Computed values

r2SCAN run on U3Pd20Si6 (#225) finished: E above hull = 0.0 meV per atom, cohesive energy of the solid = 5.06 eV atom⁻¹, electronic DOS g(E_F) = 0.37 per eV per atom, γ_band = 25.2 mJ/(mol K²), density = 10.8 g/cm3
r2SCAN run on LaRuSn (Pnma) finished: E above hull = 62 meV per atom, cohesive energy of the solid = 5.06 eV atom⁻¹, electronic DOS g(E_F) = 0.66 per eV per atom, γ_band = 4.68 mJ/(mol K²), density = 8.56 g/cm3, formation energy E_f calculated with spin–orbit coupling (SOC) = -0.563 eV atom⁻¹